crystal, symmetry, functional, result
Bi2Hg4TaO4F4, P-1, r²SCAN+rVV10, volume of the unit cell (30 atoms) 484.8 Å³
In2GaScAl2N6, Cm, DFT-PBE, unit cell volume (24 atoms) 314.2 Å³
tetragonal Mo2B, I4/mcm, DFT-r2SCAN, conventional cell volume 146.2 Å³; number of formula units Z 4
PtIr2Cu, P4/mmm, DFT (LDA), unit cell volume (Z = 1) 53.58 Å³